DFT results

With r2SCAN meta-GGA, we obtain for Li<sub>2</sub>Hg<sub>2</sub>IrO<sub>6</sub> in C2/m, No. 12 an energy above hull of 68 meV/atom, a cohesive energy of 3.56 eV/atom, a density of 8.37 g/cm³ and a formation energy with spin-orbit coupling of -1.003 eV/atom.
Calculations on Cu<sub>2</sub>Fe<sub>2</sub>Br<sub>7</sub> in C2/c, No. 15 with r2SCAN+U+rVV10 yield an energy above hull of 104 meV/atom and a density of 4.14 g/cm³.
Calculations on Rb<sub>2</sub>CaThTe<sub>4</sub> in P2/m, No. 10 with r2SCAN+rVV10 yield an energy above hull of 0.0 meV/atom, a cohesive energy of 4.11 eV/atom, a density of 5.10 g/cm³ and a formation energy with spin-orbit coupling of -1.573 eV/atom.
With r2SCAN meta-GGA, we obtain for Nd2NF3 in C2/m (remark: 4f levels left out) an energy above hull of 0.0 meV/atom and a density of 6.38 g/cm³.
With r2SCAN+rVV10, we obtain for C<sub>18</sub>H<sub>20</sub>N<sub>4</sub>O<sub>6</sub> in P-1, No. 2 an energy above hull of 176 meV/atom, a cohesive energy of 4.94 eV/atom and a density of 1.53 g/cm³.
With r2SCAN+rVV10, we obtain for Tl2TbHoS4 in P2/m (remark: 4f levels left out) an energy above hull of 0.0 meV/atom, a density of 6.97 g/cm³ and a formation energy with spin-orbit coupling of -1.701 eV/atom.
With r2SCAN+U, we obtain for RbIn₂UBr₆ in R3 an energy above hull of 44 meV/atom and a density of 4.16 g/cm³.
Calculations on RbK₂SbBr₈ in P1̄ with r2SCAN+rVV10 yield an energy above hull of 74 meV/atom, a cohesive energy of 2.64 eV/atom, a density of 3.71 g/cm³ and a formation energy with spin-orbit coupling of -1.193 eV/atom.
Calculations on KBaYBr6 in P-31c with r2SCAN+rVV10 yield an energy above hull of 62 meV/atom, a cohesive energy of 4.02 eV/atom and a density of 3.59 g/cm³.
With r2SCAN+rVV10, we obtain for LaBrClF in R3m, No. 160 an energy above hull of 25 meV/atom, a cohesive energy of 5.21 eV/atom and a density of 4.48 g/cm³.
Calculations on La<sub>3</sub>YS<sub>6</sub> in R-3, No. 148 with r2SCAN+rVV10 yield an energy above hull of 64 meV/atom, a cohesive energy of 6.00 eV/atom and a density of 4.03 g/cm³.
Calculations on ordered RaZr<sub>0.5</sub>Ti<sub>0.5</sub>O<sub>3</sub> in Fm-3m, No. 225 with r2SCAN meta-GGA yield an energy above hull of 9 meV/atom, a cohesive energy of 6.43 eV/atom, a density of 8.02 g/cm³ and a formation energy with spin-orbit coupling of -3.395 eV/atom.
Calculations on C<sub>4</sub>H<sub>5</sub>BK<sub>2</sub>O<sub>7</sub> in P2<sub>1</sub>2<sub>1</sub>2<sub>1</sub>, No. 19 with r2SCAN+rVV10 yield an energy above hull of 106 meV/atom, a cohesive energy of 5.02 eV/atom and a density of 1.99 g/cm³.
Calculations on Ag3F4 in I-42d with r2SCAN meta-GGA yield an energy above hull of 0.0 meV/atom, a cohesive energy of 2.97 eV/atom and a density of 7.03 g/cm³.
Calculations on C<sub>10</sub>H<sub>10</sub>N<sub>4</sub>OS in P-1, No. 2 with r2SCAN+rVV10 yield an energy above hull of 248 meV/atom, a cohesive energy of 4.88 eV/atom and a density of 1.54 g/cm³.
With r2SCAN+rVV10, we obtain for CoOs(NH<sub>3</sub>)<sub>6</sub>(SCN)<sub>6</sub> in P-1, No. 2 an energy above hull of 148 meV/atom, a cohesive energy of 4.19 eV/atom, a density of 2.31 g/cm³ and a formation energy with spin-orbit coupling of -0.150 eV/atom.
Calculations on Rb3CeAc2Se6 in C2/m with r2SCAN+rVV10 yield an energy above hull of 3 meV/atom, a cohesive energy of 4.62 eV/atom, a density of 5.25 g/cm³ and a formation energy with spin-orbit coupling of -2.061 eV/atom.
Calculations on LiRaSb in P6<sub>3</sub>/mmc, No. 194 with r2SCAN+rVV10 yield an energy above hull of 0.0 meV/atom, a cohesive energy of 3.08 eV/atom, a density of 5.79 g/cm³ and a formation energy with spin-orbit coupling of -1.057 eV/atom.
Calculations on Ra₂Cu(OH)₆ in P2₁/c with r2SCAN+U yield an energy above hull of 0.0 meV/atom, a density of 5.90 g/cm³ and a formation energy with spin-orbit coupling of -1.639 eV/atom.
Calculations on Ca<sub>2</sub>BiZnO<sub>5</sub> in Cmc2<sub>1</sub>, No. 36 with r2SCAN meta-GGA yield an energy above hull of 106 meV/atom, a cohesive energy of 4.56 eV/atom, a density of 5.82 g/cm³ and a formation energy with spin-orbit coupling of -2.048 eV/atom.
With r2SCAN+rVV10, we obtain for CsNaZrCl<sub>6</sub> in P-31c, No. 163 an energy above hull of 49 meV/atom, a cohesive energy of 3.99 eV/atom and a density of 2.50 g/cm³.
Calculations on Ba<sub>3</sub>As<sub>4</sub>O in P2<sub>1</sub>/c, No. 14 with r2SCAN+rVV10 yield an energy above hull of 4 meV/atom, a cohesive energy of 4.19 eV/atom and a density of 5.34 g/cm³.
With r2SCAN meta-GGA, we obtain for Ca<sub>10</sub>(AsO<sub>4</sub>)<sub>6</sub>Se in P-3, No. 147 an energy above hull of 0.0 meV/atom, a cohesive energy of 5.16 eV/atom and a density of 3.79 g/cm³.
With r2SCAN+rVV10, we obtain for C<sub>5</sub>H<sub>2</sub>Br<sub>2</sub>S<sub>3</sub> in P2<sub>1</sub>/c, No. 14 an energy above hull of 279 meV/atom, a cohesive energy of 4.43 eV/atom and a density of 2.55 g/cm³.